{"formula": "Tl₂CdNpS₄ (thallium cadmium neptunium sulfide)", "sg": "P2/m", "xc": "r²SCAN+rVV10", "energy above hull [meV/atom]": 24, "cohesive energy [eV/atom]": 3.97, "density [g/cm³]": 7.32, "formation energy with spin-orbit coupling [eV/atom]": -1.017}
{"formula": "NiPd₃O₆ (nickel palladium oxide)", "sg": "Cmmm", "xc": "r²SCAN+U", "energy above hull [meV/atom]": 0.0, "density [g/cm³]": 7.21}
{"formula": "CaLa2CoO6", "sg": "P21/c", "xc": "r²SCAN+U", "energy above hull [meV/atom]": 36, "density [g/cm³]": 6.10}
{"formula": "TlS₂Cl₄", "sg": "P1", "xc": "r²SCAN+rVV10", "energy above hull [meV/atom]": 52, "cohesive energy [eV/atom]": 2.53, "density [g/cm³]": 3.34, "formation energy with spin-orbit coupling [eV/atom]": -0.544}
{"formula": "C13H22O2", "sg": "P21", "xc": "r²SCAN+rVV10", "energy above hull [meV/atom]": 109, "cohesive energy [eV/atom]": 4.47, "density [g/cm³]": 1.24}
{"formula": "Rb₄TlCu₃F₁₂ (rubidium thallium copper fluoride)", "sg": "Im3̄m", "xc": "r²SCAN+U", "energy above hull [meV/atom]": 64, "density [g/cm³]": 5.31, "formation energy with spin-orbit coupling [eV/atom]": -2.345}
{"formula": "BaSrCu₂O₄ (barium strontium copper oxide)", "sg": "P4/mmm", "xc": "r²SCAN+U", "energy above hull [meV/atom]": 37, "density [g/cm³]": 6.11}
{"formula": "CH₅SeSBr₃", "sg": "P1", "xc": "r²SCAN+rVV10", "energy above hull [meV/atom]": 24, "cohesive energy [eV/atom]": 2.88, "density [g/cm³]": 3.15}
{"formula": "AlCrF₆ (aluminum chromium fluoride)", "sg": "P3̄1c", "xc": "r²SCAN+U", "energy above hull [meV/atom]": 26, "density [g/cm³]": 3.79}
{"formula": "Ba₃Mn₂HfO₉ (barium manganese hafnium oxide)", "sg": "P6₃/mmc", "xc": "r²SCAN+U", "energy above hull [meV/atom]": 3, "density [g/cm³]": 7.04, "formation energy with spin-orbit coupling [eV/atom]": -2.954}
{"formula": "Rb₄AuCl₃ (rubidium gold chloride)", "sg": "Cmmm", "xc": "r²SCAN+rVV10", "energy above hull [meV/atom]": 39, "cohesive energy [eV/atom]": 3.12, "density [g/cm³]": 3.69, "formation energy with spin-orbit coupling [eV/atom]": -1.720}
{"formula": "Cu2V3(P5TeO20)(PO4)", "sg": "P1", "xc": "r²SCAN+U", "energy above hull [meV/atom]": 41, "density [g/cm³]": 3.75, "formation energy with spin-orbit coupling [eV/atom]": -2.183}
{"formula": "Cs2LiYBr6", "sg": "R-3m", "xc": "r²SCAN+rVV10", "energy above hull [meV/atom]": 0.0, "cohesive energy [eV/atom]": 3.74, "density [g/cm³]": 4.20, "experiment": "Cs2LiYBr6 (Fm-3m): density 4.1 g/cm³ (Ce-doped)"}
{"formula": "AgBi5Nb4O18", "sg": "Cm", "xc": "r2SCAN", "energy above hull [meV/atom]": 10, "cohesive energy [eV/atom]": 5.35, "density [g/cm³]": 7.87, "formation energy with spin-orbit coupling [eV/atom]": -2.004}
{"formula": "RbAsIF₃", "sg": "P1̄", "xc": "r2SCAN", "energy above hull [meV/atom]": 0.0, "cohesive energy [eV/atom]": 3.38, "density [g/cm³]": 3.85, "formation energy with spin-orbit coupling [eV/atom]": -2.125}
{"formula": "Zn(NH₃)CO₃", "sg": "Pna2₁", "xc": "r²SCAN+rVV10", "energy above hull [meV/atom]": 3, "cohesive energy [eV/atom]": 4.38, "density [g/cm³]": 2.59}
{"formula": "CuAsTeSe", "sg": "R3m", "xc": "r²SCAN+rVV10", "energy above hull [meV/atom]": 138, "cohesive energy [eV/atom]": 3.08, "density [g/cm³]": 5.64, "formation energy with spin-orbit coupling [eV/atom]": 0.022}
{"formula": "CsBiSnTe₃ (cesium bismuth tin telluride)", "sg": "P2₁/m", "xc": "r²SCAN+rVV10", "energy above hull [meV/atom]": 0.0, "cohesive energy [eV/atom]": 2.97, "density [g/cm³]": 5.70, "formation energy with spin-orbit coupling [eV/atom]": -0.545}
{"formula": "Sb₂Se₃", "sg": "R3̄c", "xc": "r²SCAN+rVV10", "energy above hull [meV/atom]": 115, "cohesive energy [eV/atom]": 2.91, "density [g/cm³]": 5.36, "formation energy with spin-orbit coupling [eV/atom]": -0.164, "experiment": "Sb2Se3 (Pnma): cohesive energy 2.82 eV per atom (heats of formation), density 5.81 g/cm³ (300 K), formation enthalpy -128.7 kJ/mol, or -0.26678 eV/atom (298.15 K)"}
{"formula": "LiMnAlO₄ (lithium manganese aluminum oxide)", "sg": "Imma", "xc": "r²SCAN+U", "energy above hull [meV/atom]": 0.0, "density [g/cm³]": 3.91}
{"formula": "C₄H₇N₉", "sg": "P2₁/c", "xc": "r²SCAN+rVV10", "energy above hull [meV/atom]": 287, "cohesive energy [eV/atom]": 4.44, "density [g/cm³]": 1.63}
{"formula": "Y5V2O12", "sg": "C2/m", "xc": "r²SCAN+U", "energy above hull [meV/atom]": 11, "density [g/cm³]": 5.09}
{"formula": "MgHgS₂ (magnesium mercury sulfide)", "sg": "Cm", "xc": "r2SCAN", "energy above hull [meV/atom]": 36, "cohesive energy [eV/atom]": 2.94, "density [g/cm³]": 4.95, "formation energy with spin-orbit coupling [eV/atom]": -0.930}
{"formula": "Cs₂SnS₄ (cesium tin sulfide)", "sg": "C2/m", "xc": "r²SCAN+rVV10", "energy above hull [meV/atom]": 18, "cohesive energy [eV/atom]": 3.46, "density [g/cm³]": 3.61, "formation energy with spin-orbit coupling [eV/atom]": -0.983}
{"formula": "Na₃TlBi₂Se₆ (sodium thallium bismuth selenide)", "sg": "C2/m", "xc": "r²SCAN+rVV10", "energy above hull [meV/atom]": 11, "cohesive energy [eV/atom]": 3.04, "density [g/cm³]": 6.22, "formation energy with spin-orbit coupling [eV/atom]": -0.733}
{"formula": "rhombohedral TbOF", "xc": "r2SCAN", "remark": "4f levels left out", "energy above hull [meV/atom]": 0.0, "density [g/cm³]": 8.08, "experiment": "TbOF (phase not stated): density 7.89 g/cm³"}
{"formula": "Co₂Fe₃V(PO₄)₆", "sg": "P1", "xc": "r²SCAN+U", "energy above hull [meV/atom]": 28, "density [g/cm³]": 3.50}
{"formula": "BiMnBr5", "sg": "C2/c", "xc": "r²SCAN+U+rVV10", "energy above hull [meV/atom]": 99, "density [g/cm³]": 4.49, "formation energy with spin-orbit coupling [eV/atom]": -0.852}
{"formula": "Ba₆Mg₇F₂₆ (barium magnesium fluoride)", "sg": "Immm", "xc": "r2SCAN", "energy above hull [meV/atom]": 1, "cohesive energy [eV/atom]": 5.21, "density [g/cm³]": 4.64}
{"formula": "CsTlTcCl₆ (cesium thallium technetium chloride)", "sg": "P3̄1c", "xc": "r²SCAN+rVV10", "energy above hull [meV/atom]": 118, "cohesive energy [eV/atom]": 3.36, "density [g/cm³]": 3.60, "formation energy with spin-orbit coupling [eV/atom]": -1.376}
{"formula": "Ba₃CaTc₂O₉ (barium calcium technetium oxide)", "sg": "P3̄m1", "xc": "r2SCAN", "energy above hull [meV/atom]": 0.0, "cohesive energy [eV/atom]": 5.68, "density [g/cm³]": 6.24}
{"formula": "NaLiTa₂Se₄ (sodium lithium tantalum selenide)", "sg": "P3̄m1", "xc": "r2SCAN", "energy above hull [meV/atom]": 1, "cohesive energy [eV/atom]": 4.71, "density [g/cm³]": 7.70, "formation energy with spin-orbit coupling [eV/atom]": -1.116}